First-principles data

crystal	space group	experimental value	functional	highest mode slope [cm-1/GPa]	highest mode Gruneisen parameter	least Gruneisen parameter of modes from 50 cm-1	bulk modulus [GPa]
α-Cr$_2$O$_3$	-	bulk modulus = 232.5 GPa	r²SCAN+U	4.5	1.54	0.34	233
NbRh	P4/mmm, tetragonal	-	DFT (r2SCAN)	2.4	2.57	2.57	236